Formula & Space group & Method & Remark & Result \\
\hline
calcite-type GaBO$_3$ & R$\bar{3}$c & DFT-r2SCAN & - & hole mass in the heaviest direction 3.39 mₑ; holes' distance to the next band at their edge 0.00 eV; electrons' least distance to the next band, among the states near their edge 2.19 eV; holes' least distance to the next band, among the states near their edge 0.00 eV; distance from the electrons' edge to the other spin's 0.00 eV; distance from the holes' edge to the other spin's 0.00 eV \\
Sr2ZnTeO6 & I4/m & DFT-r2SCAN & - & hole mass in the heaviest direction 2.62 mₑ; holes' distance to the next band at their edge 0.31 eV; electrons' least distance to the next band, among the states near their edge 3.73 eV; holes' least distance to the next band, among the states near their edge 0.00 eV \\
BaPbS$_2$ & Pm & r²SCAN+rVV10 & - & hole mass in the heaviest direction 0.60 mₑ; holes' distance to the next band at their edge 1.40 eV; electrons' least distance to the next band, among the states near their edge 0.63 eV; holes' least distance to the next band, among the states near their edge 1.27 eV; distance from the electrons' edge to the other spin's 0.00 eV; distance from the holes' edge to the other spin's 0.00 eV \\
AsTeI & P3m1 & r²SCAN+rVV10 & - & hole mass in the heaviest direction 0.96 mₑ; density-of-states mass of the holes 3.18 mₑ; holes' distance to the next band at their edge 0.73 eV; holes' least distance to the next band, among the states near their edge 0.59 eV \\
α-BeI$_2$ & - & r²SCAN+rVV10 & - & hole mass in the heaviest direction 2.40 mₑ; holes' distance to the next band at their edge 0.47 eV; electrons' least distance to the next band, among the states near their edge 0.42 eV; holes' least distance to the next band, among the states near their edge 0.00 eV; distance from the electrons' edge to the other spin's 0.00 eV; distance from the holes' edge to the other spin's 0.00 eV \\
ordered BiI$_{0.5}$Br$_{0.5}$ & C2/m & r²SCAN+rVV10 & - & hole mass in the heaviest direction 1.73 mₑ; holes' distance to the next band at their edge 0.44 eV; electrons' least distance to the next band, among the states near their edge 0.36 eV; holes' least distance to the next band, among the states near their edge 0.35 eV; mean mass of the heavier carrier 0.48 mₑ \\
PbGe$_3$S$_4$ & Pm & DFT-r2SCAN & - & hole mass in the heaviest direction 3.78 mₑ; holes' distance to the next band at their edge 0.55 eV; electrons' least distance to the next band, among the states near their edge 0.54 eV; holes' least distance to the next band, among the states near their edge 0.33 eV; distance from the electrons' edge to the other spin's 0.00 eV; distance from the holes' edge to the other spin's 0.00 eV \\
Li$_3$PbSb$_3$Te$_7$ & R3 & r²SCAN+rVV10 & - & hole mass in the heaviest direction 0.46 mₑ; holes' distance to the next band at their edge 0.55 eV; electrons' least distance to the next band, among the states near their edge 0.12 eV; holes' least distance to the next band, among the states near their edge 0.19 eV; complexity factor of the electrons 19.4 \\
AgZn$_2$GaTe$_4$ & P$\bar{4}$2m & r²SCAN+rVV10 & - & hole mass in the heaviest direction 0.51 mₑ; holes' distance to the next band at their edge 0.11 eV; electrons' least distance to the next band, among the states near their edge 1.18 eV; holes' least distance to the next band, among the states near their edge 0.03 eV; distance from the electrons' edge to the other spin's 0.00 eV; distance from the holes' edge to the other spin's 0.00 eV \\
SrCa$_2$CdO$_4$ & Cmmm & DFT-r2SCAN & - & hole mass in the heaviest direction 1.889 mₑ; holes' distance to the next band at their edge 0.09 eV \\
CdI2 & P42/nmc & DFT-r2SCAN & - & hole mass in the heaviest direction 2.52 mₑ; holes' distance to the next band at their edge 0.00 eV; electrons' least distance to the next band, among the states near their edge 1.03 eV; holes' least distance to the next band, among the states near their edge 0.00 eV; mean electron mass within the layers in r2SCAN 0.27 mₑ \\
TlAlO$_2$ & Pnma & DFT-r2SCAN & - & hole mass in the heaviest direction 5.39 mₑ; holes' distance to the next band at their edge 0.04 eV; electrons' least distance to the next band, among the states near their edge 0.00 eV; holes' least distance to the next band, among the states near their edge 0.00 eV \\
TlAgI$_2$ & I4/mcm & r²SCAN+rVV10 & - & hole mass in the heaviest direction 1.03 mₑ; holes' distance to the next band at their edge 0.44 eV; electrons' least distance to the next band, among the states near their edge 1.21 eV; holes' least distance to the next band, among the states near their edge 0.31 eV; mean mass of the heavier carrier 0.84 mₑ \\
ordered Cd$_{0.5}$Zn$_{0.5}$SiAs$_2$ & I$\bar{4}$ & r²SCAN+rVV10 & - & hole mass in the heaviest direction 0.47 mₑ; holes' distance to the next band at their edge 0.11 eV; electrons' least distance to the next band, among the states near their edge 0.09 eV; holes' least distance to the next band, among the states near their edge 0.04 eV; distance from the electrons' edge to the other spin's 0.00 eV; distance from the holes' edge to the other spin's 0.00 eV \\
SiO2 & Fd-3m & DFT-r2SCAN & - & hole mass in the heaviest direction 1.79 mₑ; holes' distance to the next band at their edge 1.01 eV; electrons' least distance to the next band, among the states near their edge 3.54 eV; holes' least distance to the next band, among the states near their edge 0.00 eV \\
BaHI & P4/nmm & r²SCAN+rVV10 & - & hole mass in the heaviest direction 1.07 mₑ; holes' distance to the next band at their edge 1.07 eV; electrons' least distance to the next band, among the states near their edge 1.11 eV; holes' least distance to the next band, among the states near their edge 0.93 eV; mean mass of the heavier carrier 0.81 mₑ; ratio of the heavier carrier's mean mass to the lighter one's 1.69 \\
Pb3SnSe3I2 & P3m1 & r²SCAN+rVV10 & - & hole mass in the heaviest direction 0.57 mₑ; holes' distance to the next band at their edge 0.72 eV; electrons' least distance to the next band, among the states near their edge 0.69 eV; holes' least distance to the next band, among the states near their edge 0.51 eV; mean hole mass within the layers 0.19 mₑ \\
KTlSe & Pnma & DFT-r2SCAN & - & hole mass in the heaviest direction 0.54 mₑ; holes' distance to the next band at their edge 0.77 eV; electrons' least distance to the next band, among the states near their edge 0.00 eV; holes' least distance to the next band, among the states near their edge 0.60 eV; distance from the electrons' edge to the other spin's 0.00 eV; distance from the holes' edge to the other spin's 0.00 eV \\
Ra$_2$SnO$_4$ & I4/mmm & DFT-r2SCAN & - & hole mass in the heaviest direction 2.02 mₑ; holes' distance to the next band at their edge 0.78 eV; electrons' least distance to the next band, among the states near their edge 1.48 eV; holes' least distance to the next band, among the states near their edge 0.36 eV; distance from the electrons' edge to the other spin's 0.00 eV; distance from the holes' edge to the other spin's 0.00 eV \\
Pb2GaNbO6 & R3 & DFT-r2SCAN & - & hole mass in the heaviest direction 0.67 mₑ; holes' distance to the next band at their edge 0.50 eV; electrons' least distance to the next band, among the states near their edge 0.55 eV; holes' least distance to the next band, among the states near their edge 0.40 eV; distance from the electrons' edge to the other spin's 0.00 eV; distance from the holes' edge to the other spin's 0.00 eV \\
Sn$_2$BaRaO$_6$ & Fm$\bar{3}$m & DFT-r2SCAN & - & hole mass in the heaviest direction 2.03 mₑ; holes' distance to the next band at their edge 0.00 eV; electrons' least distance to the next band, among the states near their edge 4.40 eV; holes' least distance to the next band, among the states near their edge 0.00 eV; distance from the electrons' edge to the other spin's 0.00 eV; distance from the holes' edge to the other spin's 0.00 eV \\
K$_2$CuVSe$_4$ & Fddd & DFT-r2SCAN & - & hole mass in the heaviest direction 3.824 mₑ; holes' distance to the next band at their edge 0.40 eV; complexity factor of the electrons 1.1 \\
Cs$_2$PdCl$_6$ & Fm$\bar{3}$m & r²SCAN+rVV10 & - & hole mass in the heaviest direction 2.60 mₑ; holes' distance to the next band at their edge 0.00 eV; electrons' least distance to the next band, among the states near their edge 0.57 eV; holes' least distance to the next band, among the states near their edge 0.00 eV; mean mass of the heavier carrier 2.60 mₑ \\
In2SeS & R3m & r²SCAN+rVV10 & - & hole mass in the heaviest direction 2.02 mₑ; holes' distance to the next band at their edge 0.98 eV; electrons' least distance to the next band, among the states near their edge 1.77 eV; holes' least distance to the next band, among the states near their edge 0.89 eV; mean mass of the heavier carrier 0.38 mₑ \\
YOBr & C2/m & r²SCAN+D4 & or more & hole mass in the heaviest direction 50 mₑ \\
monoclinic NaSbS$_2$ & C2/c & DFT-r2SCAN & - & hole mass in the heaviest direction 0.87 mₑ; holes' distance to the next band at their edge 0.86 eV; electrons' least distance to the next band, among the states near their edge 0.00 eV; holes' least distance to the next band, among the states near their edge 0.79 eV; greatest mass of either carrier in any direction in r2SCAN 4.13 mₑ \\
Si$_2$O$_3$ & R$\bar{3}$c & DFT-r2SCAN & - & hole mass in the heaviest direction 0.96 mₑ; holes' distance to the next band at their edge 2.59 eV; electrons' least distance to the next band, among the states near their edge 0.00 eV; holes' least distance to the next band, among the states near their edge 2.44 eV; distance from the electrons' edge to the other spin's 0.00 eV; distance from the holes' edge to the other spin's 0.00 eV \\